Calculated properties

## CaHgTi2O6 (C2/c)
r2SCAN results
number of electrons in occupied 5d states per Hg atom: 9.7
centroid of the occupied Hg 5d PDOS (E$_{VBM}$ = 0): -5.02 eV
number of electrons in occupied 3d states per Ti atom: 2.0
centroid of the occupied Ti 3d PDOS (E$_{VBM}$ = 0): -2.57 eV
number of electrons in occupied 2p states per O atom: 5.0
centroid of the occupied O 2p PDOS (E$_{VBM}$ = 0): -1.84 eV

## Sc2AgIn (P4/mmm)
r2SCAN results
number of electrons in occupied 3d states per Sc atom: 1.8
occupied Sc 3d band centre relative to E$_{F}$: -1.71 eV
number of electrons in occupied 4d states per Ag atom: 9.7
occupied Ag 4d band centre relative to E$_{F}$: -5.14 eV
number of electrons in occupied 5s states per In atom: 1.3
occupied In 5s band centre relative to E$_{F}$: -6.04 eV

## monoclinic C$_{7}$H$_{7}$ClCuNO$_{2}$ (#14)
r²SCAN+rVV10 results
number of electrons in occupied 2p states per C atom: 2.5
centroid of the occupied C 2p PDOS (E$_{VBM}$ = 0): -6.53 eV
number of electrons in occupied 2p states per O atom: 4.4
centroid of the occupied O 2p PDOS (E$_{VBM}$ = 0): -6.04 eV
number of electrons in occupied 3p states per Cl atom: 5.6
centroid of the occupied Cl 3p PDOS (E$_{VBM}$ = 0): -3.96 eV

## monoclinic Sc$_{3}$NiRh (#11)
r2SCAN results
number of electrons in occupied 3d states per Sc atom: 1.8
occupied Sc 3d band centre relative to E$_{F}$: -2.01 eV
number of electrons in occupied 3d states per Ni atom: 8.9
occupied Ni 3d band centre relative to E$_{F}$: -2.28 eV
number of electrons in occupied 4d states per Rh atom: 8.5
occupied Rh 4d band centre relative to E$_{F}$: -2.85 eV

## hexagonal Fe$_{3}$GaGe$_{2}$ (#191)
r2SCAN results
number of electrons in occupied 4s states per Ge atom: 1.4
occupied Ge 4s band centre relative to E$_{F}$: -9.28 eV
number of electrons in occupied 4p states per Ge atom: 2.9
occupied Ge 4p band centre relative to E$_{F}$: -4.02 eV

## monoclinic Ta$_{2}$NbPt$_{8}$ (#12)
r2SCAN results
number of electrons in occupied 5d states per Ta atom: 3.8
occupied Ta 5d band centre relative to E$_{F}$: -3.85 eV
number of electrons in occupied 4d states per Nb atom: 4.1
occupied Nb 4d band centre relative to E$_{F}$: -3.54 eV
number of electrons in occupied 5d states per Pt atom: 8.9
occupied Pt 5d band centre relative to E$_{F}$: -4.00 eV

## TiFeGe (Pnma)
r2SCAN results
number of electrons in occupied 3d states per Ti atom: 3.0
occupied Ti 3d band centre relative to E$_{F}$: -1.99 eV
number of electrons in occupied 3d states per Fe atom: 6.8
occupied Fe 3d band centre relative to E$_{F}$: -2.74 eV
number of electrons in occupied 4s states per Ge atom: 1.4
occupied Ge 4s band centre relative to E$_{F}$: -9.68 eV

## tetragonal Zr$_{2}$RuPtSb$_{2}$ (#122)
r2SCAN results
number of electrons in occupied 5s states per Sb atom: 1.5
centroid of the occupied Sb 5s PDOS (E$_{VBM}$ = 0): -9.91 eV
number of electrons in occupied 5p states per Sb atom: 3.6
centroid of the occupied Sb 5p PDOS (E$_{VBM}$ = 0): -3.30 eV

## HfMoO4 (C2/m)
r²SCAN+U results
number of electrons in occupied 5d states per Hf atom: 1.6
centroid of the occupied Hf 5d PDOS (E$_{VBM}$ = 0): -4.64 eV
number of electrons in occupied 4d states per Mo atom: 3.7
centroid of the occupied Mo 4d PDOS (E$_{VBM}$ = 0): -3.58 eV
number of electrons in occupied 2p states per O atom: 4.9
centroid of the occupied O 2p PDOS (E$_{VBM}$ = 0): -3.74 eV

## RbPbIrBr6 (P-31c)
r²SCAN+rVV10 results
number of electrons in occupied 4p states per Rb atom: 6.0
centroid of the occupied Rb 4p PDOS (E$_{VBM}$ = 0): -10.30 eV
number of electrons in occupied 6s states per Pb atom: 2.0
centroid of the occupied Pb 6s PDOS (E$_{VBM}$ = 0): -7.14 eV
number of electrons in occupied 6p states per Pb atom: 1.4
number of electrons in occupied 5d states per Ir atom: 7.6

## orthorhombic Li$_{3}$Ni$_{2}$F$_{7}$ (#36)
r²SCAN+U results
number of electrons in occupied 3d states per Ni atom: 8.2
centroid of the occupied Ni 3d PDOS (E$_{VBM}$ = 0): -1.61 eV
number of electrons in occupied 2p states per F atom: 5.8
centroid of the occupied F 2p PDOS (E$_{VBM}$ = 0): -2.98 eV

## hexagonal Zr$_{3}$Ti$_{2}$Au$_{3}$ (#193)
r2SCAN results
number of electrons in occupied 4d states per Zr atom: 3.1
occupied Zr 4d band centre relative to E$_{F}$: -1.90 eV
number of electrons in occupied 3d states per Ti atom: 3.0
occupied Ti 3d band centre relative to E$_{F}$: -1.34 eV
number of electrons in occupied 5d states per Au atom: 9.4
occupied Au 5d band centre relative to E$_{F}$: -5.56 eV

## cubic Au$_{7}$Al (#225)
r2SCAN results
number of electrons in occupied 5d states per Au atom: 9.7
occupied Au 5d band centre relative to E$_{F}$: -4.59 eV
number of electrons in occupied 3p states per Al atom: 2.5
occupied Al 3p band centre relative to E$_{F}$: -4.32 eV

## orthorhombic Ca$_{3}$Au$_{4}$Zn$_{4}$ (#71)
r2SCAN results
number of electrons in occupied 5d states per Au atom: 9.8
occupied Au 5d band centre relative to E$_{F}$: -4.99 eV
number of electrons in occupied 3d states per Zn atom: 10
occupied Zn 3d band centre relative to E$_{F}$: -7.53 eV

## Cu2C5NH4SBr (Pc)
r2SCAN results
number of electrons in occupied 2p states per N atom: 3.2
centroid of the occupied N 2p PDOS (E$_{VBM}$ = 0): -5.75 eV
number of electrons in occupied 1s states per H atom: 0.6
centroid of the occupied H 1s PDOS (E$_{VBM}$ = 0): -7.25 eV
number of electrons in occupied 3d states per Cu atom: 9.8
centroid of the occupied Cu 3d PDOS (E$_{VBM}$ = 0): -1.65 eV

## face-centered cubic Gd
r2SCAN results
number of electrons in occupied 5d states per Gd atom: 2.1
occupied Gd 5d band centre relative to E$_{F}$: -1.17 eV
number of electrons in occupied 4f states per Gd atom: 7.0
occupied Gd 4f band centre relative to E$_{F}$: -5.78 eV